When C10H11NO4 in P-1, triclinic is calculated with HSE06, the calculated direct band gap is 3.88 eV and the calculated E_g^SOC is 3.69 eV. We ran HSE06 on RbNaGeF6 in P312, trigonal and found that its calculated direct band gap is 8.54 eV and its calculated E_g^SOC is 8.49 eV. We ran HSE06 on B5C2 in P21/c, monoclinic and found that its calculated direct band gap is 4.17 eV. When C8H5FO4 in P21/m is calculated with r²SCAN+rVV10, the calculated direct band gap is 3.57 eV.